Simulation summary

PrScGe (I4/mmm, no. 139) by PBE => unit cell volume (Z = 4) 304.4 Å³, volume per atom 25.37 Å³